Simulation summary

When FeAl6(111) on a La2O2S(0001) substrate is calculated with r²SCAN+rVV10 (remark: this method failed a lab check: work of separation), the work of separation is 1.23 J/m^2. We ran r²SCAN+rVV10 on Nb3Ge(100) on a Ta5N6(10-10) substrate and found that its work of separation is 4.74 J/m^2, its shortest distance across the interface is 2.19 Å and its contact potential difference Φ(film) − Φ(substrate) is -0.33 eV. We ran r²SCAN+rVV10 on hexagonal La(0001) on a Cr(111) substrate and found that its work of separation is 3.05 J/m^2, its shortest distance across the interface is 2.69 Å and its contact potential difference Φ(film) − Φ(substrate) is -0.35 eV. We ran r²SCAN+rVV10 on Ho(10-11) on a MgCu2(110) substrate, coincidence cell 4 and found that its work of separation is 3.01 J/m^2, its shortest distance across the interface is 2.56 Å and its contact potential difference Φ(film) − Φ(substrate) is -0.803 eV. When PbS(111) on a BiI3(0001) substrate is calculated with r²SCAN+rVV10, the work of separation is 0.22 J/m^2 and the shortest distance across the interface is 3.64 Å. When HfW2(110) on a Pd5B2(100) substrate is calculated with r²SCAN+rVV10, the work of separation is 4.84 J/m^2, the shortest distance across the interface is 2.22 Å and the contact potential difference Φ(film) − Φ(substrate) is -1.16 eV. We ran r²SCAN+rVV10 on AuSn(10-11) on an Y2C(0001) substrate and found that its work of separation is 2.72 J/m^2, its shortest distance across the interface is 2.84 Å and its contact potential difference Φ(film) − Φ(substrate) is 0.61 eV. When BiTi8O7(010) on a Ru(10-10) substrate is calculated with r²SCAN+rVV10, the work of separation is 3.59 J/m^2, the shortest distance across the interface is 2.27 Å and the contact potential difference Φ(film) − Φ(substrate) is -1.64 eV. We ran r²SCAN+rVV10 on P-3m1 MgBr2(0001) on Pmc21 InGaN2(010) [wurtzite (10-10)] and found that its work of separation is 0.327 J/m^2, its shortest distance across the interface is 3.43 Å and its interface dipole potential step ΔV is -0.455 eV. When rhombohedral Ga2O3(01-12) on a ZnO(10-10) substrate is calculated with r²SCAN+rVV10, the work of separation is 1.35 J/m^2, the shortest distance across the interface is 1.94 Å and the interface dipole potential step ΔV is -0.11 eV. When SnS2(0001) on a cubic HfO2(111) substrate is calculated with r²SCAN+rVV10, the work of separation is 0.450 J/m^2, the shortest distance across the interface is 3.23 Å and the interface dipole potential step ΔV is -0.570 eV. When KI(110) on an AlInAs2(100) [zincblende (110)] substrate is calculated with r²SCAN+rVV10, the work of separation is 0.31 J/m^2, the shortest distance across the interface is 2.84 Å and the interface dipole potential step ΔV is -2.06 eV.